Calculated properties

Formula, Space group, Method, Result
NiThN2, #123, r²SCAN, G 116 GPa; Young's modulus E 295 GPa
Cu2BeO4, I41/amd, r2SCAN+U, G 68 GPa; Young's modulus E 173 GPa
Sc2Ag3Au, #99, r²SCAN, G 43.7 GPa; Young's modulus E 115 GPa; Poisson coefficient 0.32; density ρ 9.14 g cm⁻³; modulus of hydrostatic compression 105 GPa; universal anisotropy index (5G_V/GR + KV/KR − 6) 1.9
Ti4Cr2Ge5, #72, r²SCAN, G 92.6 GPa; Young's modulus E 221 GPa; Poisson coefficient 0.19; density ρ 6.57 g cm⁻³; modulus of hydrostatic compression 119 GPa; universal anisotropy index (5G_V/GR + KV/KR − 6) 0.09